Calculated properties

InSbF4 (space group P21/c) / r2SCAN+rVV10 / mean Bader atomic volume of indium 28.6 Å3 / mean Bader atomic volume of antimony 18.1 Å3 / mean Bader atomic volume of fluorine 14.6 Å3
FeSbS (space group Pbca) / r2SCAN / mean Bader atomic volume of iron 10.8 Å3 / mean Bader atomic volume of antimony 20.9 Å3 / mean Bader atomic volume of sulfur 17.3 Å3